amorphous W-Hf-Ni alloy (39 at.% Hf and 10 at.% Ni, balance W); r²SCAN (remark: a learned potential made the glass; some cells are partly ordered); N(E_F): 0.79 per eV per atom; γ_bare: 2.3 ×10⁻⁴ k_B/K per atom
AmAl2CeO6 (Imm2, no. 44); r2SCAN+U; N(E_F): 0.27 per eV per atom; unenhanced Sommerfeld coefficient γ: 6.5 mJ/(mol K²); ρ: 8.31 g cm⁻³
amorphous Pd-Si-Cu alloy (14 at.% Si and 5 at.% Cu, balance Pd); r²SCAN (remark: a learned potential made the glass); N(E_F): 0.48 per eV per atom; γ_bare: 1.3 ×10⁻⁴ k_B/K per atom
amorphous Zr76Cu24; r²SCAN (remark: a learned potential made the glass); N(E_F): 1 per eV per atom; γ_bare: 2.9 ×10⁻⁴ k_B/K per atom
amorphous Ti-Si-Cu alloy (32 at.% Si and 15 at.% Cu, balance Ti); r²SCAN (remark: a learned potential made the glass); N(E_F): 0.74 per eV per atom; γ_bare: 2.0 ×10⁻⁴ k_B/K per atom
NiCu2Rb3Cl9 (P-3m1, no. 164); r2SCAN+U; N(E_F): 0.15 per eV per atom; unenhanced Sommerfeld coefficient γ: 5.4 mJ/(mol K²); ρ: 3.66 g cm⁻³
amorphous Ti55N25Si20; r²SCAN (remark: a learned potential made the glass); N(E_F): 0.53 per eV per atom; γ_bare: 1.6 ×10⁻⁴ k_B/K per atom
Bi2RhHo6 (P-62m, no. 189); r2SCAN+rVV10; N(E_F): 0.47 per eV per atom; unenhanced Sommerfeld coefficient γ: 10.08 mJ/(mol K²); ρ: 10.32 g cm⁻³; non-4f contribution to the total magnetic moment: 3.13 μB per formula unit; formation energy per atom including spin-orbit coupling: -0.747 eV per atom
amorphous Ni-La-P alloy (25 at.% La and 6 at.% P, balance Ni); r²SCAN (remark: a learned potential made the glass); N(E_F): 0.69 per eV per atom; γ_bare: 1.9 ×10⁻⁴ k_B/K per atom
Ga4Sm9 (I4/m, no. 87); r²SCAN; N(E_F): 0.73 per eV per atom; unenhanced Sommerfeld coefficient γ: 22.5 mJ/(mol K²); ρ: 7.50 g cm⁻³
amorphous W-Mo alloy (36 at.% Mo, balance W); r²SCAN (remark: a learned potential made the glass; some cells are partly ordered); N(E_F): 0.73 per eV per atom; γ_bare: 2.0 ×10⁻⁴ k_B/K per atom
amorphous Mo-Si-Ta alloy (32 at.% Si and 18 at.% Ta, balance Mo); r²SCAN (remark: a learned potential made the glass); N(E_F): 0.57 per eV per atom; γ_bare: 1.6 ×10⁻⁴ k_B/K per atom
amorphous Zr-Ta-Cu alloy (19 at.% Ta and 10 at.% Cu, balance Zr); r²SCAN (remark: a learned potential made the glass; some cells are partly ordered); N(E_F): 1.1 per eV per atom; γ_bare: 3.0 ×10⁻⁴ k_B/K per atom
CmAtO5 (C2/c); r²SCAN; N(E_F): 0.04 per eV per atom; unenhanced Sommerfeld coefficient γ: 0.12 ×10⁻⁴ k_B/K per atom; ρ: 8.16 g cm⁻³; total magnetic moment: 0.00 μB per formula unit; formation energy per atom including spin-orbit coupling: -1.227 eV per atom
a-N-Ta-Si (36 at.% Ta and 14 at.% Si, balance N); r²SCAN (remark: a learned potential made the glass); N(E_F): 0.21 per eV per atom; γ_bare: 0.59 ×10⁻⁴ k_B/K per atom
CdSm2Ge2 (P4/mbm, no. 127); r²SCAN; N(E_F): 0.32 per eV per atom; unenhanced Sommerfeld coefficient γ: 3.75 mJ/(mol K²); ρ: 7.91 g cm⁻³